| formula | space group | functional | remark | result |
|---|---|---|---|---|
| glassy Nb2O5-doped TiO2 (19 mol% Nb2O5) | - | r²SCAN+rVV10 | a learned potential made the glass | vibrational entropy at 300 K 2.14 k_B per atom; zero-point energy 73.8 meV/atom |
| hexagonal LiMnO4·3H2O | P6_3mc | r²SCAN+rVV10 | - | vibrational entropy (50 K) 18 J/(mol K); vibrational entropy (100 K) 61 J/(mol K); vibrational entropy (200 K) 152 J/(mol K); vibrational entropy (298 K) 230 J/(mol K); vibrational entropy (600 K) 405 J/(mol K); vibrational entropy (1000 K) 556 J/(mol K) |
| TiMnSe8 | P422 | PBEsol+DMFT | - | electronic heat capacity coefficient γ 12.44 mJ/(mol K²) |
| monoclinic KFeSe2 | C2/c | r²SCAN+rVV10 | - | vibrational entropy (50 K) 26.0 J/(mol K); vibrational entropy (100 K) 65.2 J/(mol K); vibrational entropy (200 K) 121.2 J/(mol K); vibrational entropy (298 K) 158.4 J/(mol K); vibrational entropy (600 K) 226.0 J/(mol K); vibrational entropy (1000 K) 276.8 J/(mol K) |
| tetragonal In3GaSn4 | P4/mmm | r²SCAN | - | energy above hull 138 meV/atom; cohesive energy 2.75 eV/atom; states at Fermi level 0.46 per eV per atom; unenhanced Sommerfeld coefficient 8.72 mJ/(mol K²); density 7.16 g/cm³; formation energy with spin-orbit coupling 0.141 eV/atom |
| glassy Al0.38Si0.31B0.16Mg0.15O0.96N0.41 | - | r²SCAN+rVV10 | a learned potential made the glass | vibrational entropy at 300 K 1.54 k_B per atom; zero-point energy 102 meV/atom |
| monoclinic YCuSi3 | P2/m | r²SCAN | - | energy above hull 79 meV/atom; cohesive energy 4.86 eV/atom; states at Fermi level 0.16 per eV per atom; unenhanced Sommerfeld coefficient 1.90 mJ/(mol K²); density 4.63 g/cm³ |
| monoclinic Ca2PtSn | P2_1/m | r²SCAN | - | energy above hull 112 meV/atom; cohesive energy 4.09 eV/atom; states at Fermi level 0.36 per eV per atom; unenhanced Sommerfeld coefficient 3.36 mJ/(mol K²); density 5.99 g/cm³; formation energy with spin-orbit coupling -0.791 eV/atom |